According to DFT (r2SCAN), V2CGe in P63/mmc, no. 194 has a volume of 11.7 Å³/atom.

At the vdW-DF level, Ta2PtNiCu2Al2 in P-4m2, no. 115 shows a volume of 14.9 Å³/atom.

At the hybrid DFT (HSE06) level, ordered Cu2CdSiTe1.5S2.5 in Pm, no. 6 shows a volume of 22.5 Å³/atom.

At the WC level, Cs3ClBr2 in P-3m1 shows a volume of 45.0 Å³/atom.

At the SevenNet-0 (machine-learned potential) level, TaNb2Mo2W6 in Cm (-1% biaxial strain in the (100) plane) shows a volume of 16.6 Å³/atom.

At the r2SCAN+rVV10 level, ordered Cd0.6Hg0.4S0.6Se0.4 in C2, no. 5 shows a volume of 26.5 Å³/atom.

According to DFT (r2SCAN), Th7Sb6F10 in P-6, no. 174 has a volume of 21.7 Å³/atom.

According to r2SCAN+rVV10, the V-Cu-Pd compound V2Cu3Pd3 in Fmmm, no. 69 has a volume of 13.5 Å³/atom.